DFT results

Calculations on hexagonal CaPd$_{2}$Ga$_{3}$ (P6/mmm) with HSE yield a volume of the conventional unit cell (6 atoms) of 107.6 Å³.
With r²SCAN+U, we obtain for monoclinic Ba$_{2}$TbWO$_{6}$ (C2/m) a volume of the conventional unit cell of 301.2 Å³ and a number of atoms in the cell of 20.
Calculations on monoclinic Mo$_{2}$Pd$_{5}$Pt$_{5}$ (C2/m) with r²SCAN yield a volume of the conventional unit cell of 361.2 Å³, a number of formula units Z of 2 and a volume per atom of 15.05 Å³.
With GGA-PBE, we obtain for monoclinic CsRb$_{3}$Zn$_{2}$O$_{4}$ (Cm) a volume of the conventional unit cell (20 atoms) of 417.8 Å³.